Computed values

PBEsol predicts that KBaTa2O6 (space group No. 225) has a ν_H of 0.260, a longitudinal sound velocity v_l (polycrystalline) of 6.646 km/s, an aggregate shear-wave velocity V_S of 3.785 km/s and a Debye temperature Θ_D from the average sound velocity of 531.1 K.

r2SCAN+rVV10 predicts that the (111) surface of rock-salt PbTe (space group Fm-3m) (ending in half a plane of Pb over Te) has a Δz of surface Pb (positive away from the slab center) of -0.41 Å.

PBE predicts that La5Si3 (space group No. 140) has a heat of formation of -0.6 eV per atom.

r2SCAN gives MnGa2S4 (space group P-42m) a critical temperature for antiferromagnetic order of 31 K, a mean-field ordering temperature of 38 K, a Θ_CW of -65 K, a spin-wave bandwidth of 4.7 meV, a fastest spin-wave speed of 3.4 km/s and a minimum magnon velocity v_min of 2.6 km/s. When MnGa2S4 (alpha, monoclinic, C2/c) is measured, the Néel temperature is 23.5 K and the Curie-Weiss temperature is -50 K.